DFT results

Ba2Sr2InGa3Al4 [I4mm] was studied in HSE06, where its cell volume V (24 atoms) equals 661.8 Å³.
Within SCAN, tetragonal Na2FrAsS4 [I-42m, No. 121] is found to have a unit cell volume (16 atoms) of 460.8 Å³.
Within MACE-MPA-0 (machine-learned potential), rhombohedral AlIn3As4 [R3m, No. 160] is found to have a conventional cell volume (hexagonal axes) of 671.7 Å³ and a number of formula units Z of 3.
Within PET-MAD-S 1.6 (machine-learned potential), In2AlBN4 [Pm] is found to have a volume of the conventional unit cell of 90.98 Å³ and a number of atoms in the cell of 8.
Within PET-MAD-S 1.6 (machine-learned potential), trigonal tellurium [P3_221, No. 154] is found to have a conventional cell volume (3 atoms) of 109.3 Å³.
rhombohedral Ta3SrC6 [R3m, No. 160] was studied in PET-MAD-S 1.6 (machine-learned potential), where its cell volume V (hexagonal axes, Z = 3) equals 372.6 Å³ and its volume per atom equals 12.42 Å³.
Within r2SCAN, tetragonal GaAu2Sc3 [P4/mmm, No. 123] is found to have a unit cell volume (Z = 1) of 115.3 Å³.
Within HSE06, triclinic KPH [P1, No. 1] (remark: doubtful: two programs disagree under PBEsol) is found to have a unit cell volume of 155.8 Å³, a number of formula units Z of 2 and a volume per atom of 25.97 Å³.
Within r2SCAN, Na4GaS3 [I-4] is found to have a unit cell volume of 742.1 Å³ and a number of atoms in the cell of 32.
Within PBE0, α-Cs3Sb2Cl9 [P321] is found to have a unit cell volume of 497.1 Å³ and a number of formula units Z of 1.
Within PBEsol, tetragonal Ni2Cu4Ti2B [I4/mmm, No. 139] is found to have a unit cell volume of 211.1 Å³ and a number of formula units Z of 2.
rhombohedral Be3FeMn2 [R-3m, No. 166] was studied in r2SCAN, where its unit cell volume (hexagonal axes, 18 atoms) equals 181.1 Å³.